Computed values

r2SCAN+rVV10 run on AlGaN2(010) [wurtzite (10-10)] grown on GeS(100) finished: work of separation W_sep = 1.22 J/m^2, smallest cross-interface atomic separation = 1.96 Å, interfacial dipole = 0.08 eV
r2SCAN+rVV10 run on Pm-3m HoRh(100) on Fm-3m HfN(100), fit 2 finished: work of separation W_sep = 3.34 J/m^2, smallest cross-interface atomic separation = 2.15 Å, work function of HoRh minus that of HfN = 1.93 eV
r2SCAN+rVV10 run on GdScO3(100) grown on perovskite CaSnO3(100) finished: work of separation W_sep = 3.33 J/m^2, smallest cross-interface atomic separation = 2.07 Å, interfacial dipole = -0.48 eV
r2SCAN+rVV10 run on Rh(111) on CaMoO4(001) (remark: this method failed a lab check: a work of adhesion's change between two substrates) finished: work of separation W_sep = 1.00 J/m^2, effective work of adhesion min(W_sep, 2γ_metal) = 1.00 J/m^2, contact angle = 129 degrees
r2SCAN+rVV10 run on AlInAs2(112) [zincblende (110)] grown on ScVO4(101) finished: work of separation W_sep = 0.57 J/m^2, smallest cross-interface atomic separation = 1.85 Å, interfacial dipole = 1.36 eV
r2SCAN+rVV10 run on TiN(001) on Sr-terminated SrHfO3(101) (remark: this method failed a lab check: a work of adhesion's change between two substrates) finished: work of separation W_sep = 1.03 J/m^2, effective work of adhesion min(W_sep, 2γ_metal) = 1.03 J/m^2, contact angle = 115 degrees
r2SCAN+rVV10 run on CaAgAs(10-10) grown on GeS(100) finished: work of separation W_sep = 0.94 J/m^2, smallest cross-interface atomic separation = 2.53 Å
r2SCAN+rVV10 run on Zr3O(0001) grown on ScAlN2(100) [wurtzite (11-20)] (remark: this method failed a lab check: work of separation) finished: work of separation W_sep = 3.23 J/m^2
r2SCAN+rVV10 run on CoAl(100) grown on AuSn4(010) finished: work of separation W_sep = 3.92 J/m^2, smallest cross-interface atomic separation = 2.60 Å, work function of CoAl minus that of AuSn4 = -0.26 eV
r2SCAN+rVV10 run on cubic ZnS(100) grown on Rh2O3(100) finished: work of separation W_sep = 1.99 J/m^2, smallest cross-interface atomic separation = 2.01 Å, interfacial dipole = -0.233 eV
r2SCAN+rVV10 run on tetragonal HfO2(001) grown on FeSe2(010) finished: work of separation W_sep = 0.948 J/m^2, smallest cross-interface atomic separation = 2.13 Å, interfacial dipole = 0.383 eV
r2SCAN+rVV10 run on Ba2Bi2O5(100) grown on CaZn2As2(10-11) finished: work of separation W_sep = 0.66 J/m^2, smallest cross-interface atomic separation = 2.20 Å, interfacial dipole = -0.59 eV